## MnIrP in Pnma
r2SCAN meta-GGA results
nearest-neighbour Ir–P distance: 2.30 Å
nearest-neighbour Mn–P distance: 2.50 Å

## Sr₂YPuO₆ in P2₁/c
r²SCAN+U results
nearest-neighbour Pu–O distance: 2.14 Å
nearest-neighbour Y–O distance: 2.26 Å
nearest-neighbour Sr–O distance: 2.50 Å

## Y₆C₃S₂ in C2/m
r2SCAN meta-GGA results
nearest-neighbour Y–C distance: 2.46 Å
nearest-neighbour Y–S distance: 2.80 Å

## K2CaCr2O8·2H2O in P-1
r2SCAN meta-GGA results
nearest-neighbour O–H distance: 0.98 Å
nearest-neighbour Cr–O distance: 1.61 Å
nearest-neighbour Ca–O distance: 2.32 Å
nearest-neighbour K–O distance: 2.76 Å

## NaSr₃CoO₆ in R-3c
r²SCAN+U results
nearest-neighbour Co–O distance: 1.90 Å
nearest-neighbour Na–O distance: 2.34 Å
nearest-neighbour Sr–O distance: 2.53 Å

## Rb₂KLuCl₆ in Fm-3m
r²SCAN+rVV10 results
nearest-neighbour Lu–Cl distance: 2.56 Å
nearest-neighbour K–Cl distance: 2.90 Å
nearest-neighbour Rb–Cl distance: 3.86 Å

## KLiSr2Cl6 in R3
r²SCAN+rVV10 results
nearest-neighbour Li–Cl distance: 2.66 Å
nearest-neighbour Sr–Cl distance: 2.84 Å
nearest-neighbour K–Cl distance: 2.96 Å

## Ba₃Gd₂O₇ in I4/mmm
r2SCAN meta-GGA results
nearest-neighbour Gd–O distance: 2.20 Å
nearest-neighbour Ba–O distance: 2.54 Å

## Mg₆Ir₇Al₁₆ in Fm-3m
r2SCAN meta-GGA results
nearest-neighbour Ir–Al distance: 2.50 Å
nearest-neighbour Mg–Al distance: 2.94 Å

## Sr₂MgPd₃Ge₄ in P-4m2
r2SCAN meta-GGA results
nearest-neighbour Pd–Ge distance: 2.53 Å
nearest-neighbour Mg–Ge distance: 2.66 Å
nearest-neighbour Sr–Ge distance: 3.33 Å

## Cs₂TcBr₅F in I4mm
r²SCAN+rVV10 results
nearest-neighbour Tc–F distance: 1.93 Å
nearest-neighbour Tc–Br distance: 2.52 Å
nearest-neighbour Cs–Br distance: 3.72 Å

## LiAgAt₂ in P3m1
r²SCAN+rVV10 results
nearest-neighbour Li–At distance: 2.84 Å
nearest-neighbour Ag–At distance: 2.90 Å